DFT results

Task: estimate the DFT-HSE06 result for K5CuO2Te in P4/mmm.
Answer: calculated band gap 2.6 eV

Task: estimate the DFT-PBEsol result for Pt8Sn in I4/mmm (remark: without LO-TO splitting).
Answer: top optical phonon 180 cm-1

Q: What does DFT-r2SCAN give for Ca3Hf2ZrN6 in C2/m?
A: The shear modulus is 138 GPa, the Young's modulus is 330 GPa, the Poisson ratio is 0.19, the density is 6.90 g/cm³, the hydrostatic bulk modulus is 179 GPa and the universal anisotropy index is 0.07.

Q: What does HSE06, as a correction to r2SCAN+rVV10 give for the (010) surface of Li2CdGeS4 in Pmn21?
A: The surface ionisation energy by HSE06 is 6.67 eV and the surface electron affinity by HSE06 is 3.16 eV.

Task: estimate the DFT-r2SCAN result for Ca3RuO6 in R-3.
Answer: states at the Fermi level per eV per atom of its element (Ca 3d) 0.059, states at the Fermi level per eV per atom of its element (Ru 4d) 1.85 and states at the Fermi level per eV per atom of its element (O 2p) 0.44

Task: estimate the DFT-r2SCAN result for Ti2TaRh3 in P4/mmm.
Answer: bulk modulus 224 GPa

Task: estimate the DFT-HSE06 result for CoMoF6 in R-3.
Answer: sizes of the largest moments within atomic spheres (Co) 2.66 μB and sizes of the largest moments within atomic spheres (Mo) 1.11 μB

Task: estimate the DFT-r2SCAN result for Ca5Al6O14 in Cmc21.
Answer: mean on site force constant (Ca) 140 N/m, mean on site force constant (Al) 460 N/m and mean on site force constant (O) 253 N/m